First-principles data

tetragonal MoPt₃Zn₂ (P4/mmm) / r2SCAN meta-GGA / compression modulus 220 GPa
Sn2Se3 (P-3m1) / r²SCAN+rVV10 / compression modulus 38 GPa